Simulation summary

Al4Ni2NbTa (space group Cm) was studied in PET-OMat-S (machine-learned potential), where its volume of the conventional unit cell (16 atoms) equals 236.5 Å³.
VGaSe4 (space group Cmmm) was studied in DFT (PBEsol), where its volume of the conventional unit cell (Z = 2) equals 258.1 Å³.
Within r2SCAN+rVV10, PtIrMnMg (space group F-43m) (remark: not the ground state) is found to have a volume of the conventional unit cell of 232.0 Å³ and a number of atoms in the cell of 16.
Al3ScN4 (space group R3m) was studied in vdW-DF, where its volume of the conventional unit cell (hexagonal axes) equals 284.6 Å³ and its number of formula units Z equals 3.
CdSrSiS4 (space group Ama2) was studied in r2SCAN meta-GGA, where its volume of the conventional unit cell equals 676.8 Å³ and its number of atoms in the cell equals 28.
Within r2SCAN meta-GGA, WSr3O4F4 (space group P-43m) is found to have a volume of the conventional unit cell of 189.6 Å³ and a number of atoms in the cell of 12.
Within r2SCAN meta-GGA, monoclinic neodymium dititanate (space group P21) is found to have a volume of the conventional unit cell (44 atoms) of 545.6 Å³.
NaRbClI (space group P4mm) was studied in DFT (PBE), where its volume of the conventional unit cell equals 157.5 Å³, its number of formula units Z equals 1 and its volume per atom equals 39.38 Å³.